Simulation summary

r2SCAN run on Sc₃Hf₂N₄ (C2/m, no. 12) finished: mean Bader basin volume (Sc) = 9.4 Å³, mean Bader basin volume (Hf) = 16.6 Å³, mean Bader basin volume (N) = 13.5 Å³
PBEsol run on Ti6GaSi (P-6m2) finished: formation energy = -0.4 eV per atom
r2SCAN run on LaNb₄O₆ (P4/mmm, no. 123) finished: mean Bader charge (La) = 2.16 e, mean Bader charge (Nb) = 1.46 e, mean Bader charge (O) = -1.34 e
r2SCAN+rVV10 run on SrCaRhZn (R3m, no. 160) finished: width of hyperbolic range = 0.00 eV, mean interband ε2 from 800 to 2500 nm = 23
r2SCAN run on (001) Cu₂MgSnTe₄ surface (I4̄2m, no. 121) finished: surface energy = 0.3 J/m²
r2SCAN run on Sc5Si2Se2 (Cmce) finished: bulk modulus = 87 GPa
r2SCAN+rVV10 run on Ca2SiSe4 (Pnma), at 600 K finished: frequency below which heat is carried (50%) = 35 cm-1, frequency below which heat is carried (90%) = 110 cm-1
HSE06, as a correction to r2SCAN+rVV10 run on (010) ZnInGa₂As₃Te surface (Pmn2₁, no. 31) finished: surface ionisation energy by HSE06 = 5.19 eV, surface electron affinity by HSE06 = 4.21 eV
r2SCAN+rVV10 run on KPbSbBr₆ (P3̄1c, no. 163) finished: formation energy = -1.1 eV per atom
r2SCAN run on a-Ni₀.₆Nb₀.₃₁Mo₀.₀₉ (remark: a learned potential made the glass) finished: harmonic heat capacity (100 K) = 0.205 J/(g K), harmonic heat capacity (150 K) = 0.266 J/(g K), harmonic heat capacity (200 K) = 0.296 J/(g K), harmonic heat capacity (250 K) = 0.311 J/(g K), harmonic heat capacity (300 K) = 0.320 J/(g K), harmonic heat capacity (400 K) = 0.330 J/(g K)
PBEsol+DMFT at 600 K with a fixed double counting run on ScZrFe₃Ge (P6₃mc, no. 186), double counting: fixed, bands: pbesol, kelvin: 600 finished: magnetic ions' share of the states at the poorer edge of the gap by DMFT, taken as 0 if there is no gap or a wide band sets it = 0.00 %
r2SCAN run on Na₃Ca₂NbO₆ (Fddd, no. 70) finished: formation energy = -2.7 eV per atom
r2SCAN+DMFT at 600 K with a fixed double counting run on Mn5Ga3 (Cmmm) finished: magnetic ions' share of the states at the poorer edge of the gap by DMFT, taken as 0 if there is no gap or a wide band sets it = 0.00 %, mean lasting moment of the Mn atoms by DMFT = 2.89 μB
r2SCAN run on stannite Cu₂ZnSnSe₄ finished: rms displacement along one axis at 0 K (Cu) = 0.054 Å, rms displacement along one axis at 0 K (Zn) = 0.049 Å, rms displacement along one axis at 0 K (Sn) = 0.039 Å, rms displacement along one axis at 0 K (Se) = 0.043 Å
r2SCAN+rVV10 run on MgHF₃ (P2₁/m, no. 11) finished: mean Bader charge (Mg) = 1.79 e, mean Bader charge (H) = 0.75 e, mean Bader charge (F) = -0.85 e
r2SCAN+rVV10 run on Ni2AgSn (Ama2) (remark: doubtful: it includes the strain energy of another functional's geometry) finished: formation energy = 0.1 eV per atom